First-principles data

With MACE-MPA-0 (machine-learned potential), we obtain for HgCu2GeOTe3 (space group Cm, monoclinic) (remark: without LO-TO splitting) a top zone-centre optical mode of 459 cm^-1.

Calculations on Ba5(BO3)3(CN) (space group C2221) with DFT (r2SCAN) (remark: without LO-TO splitting) yield a top zone-centre optical mode of 2120 cm^-1.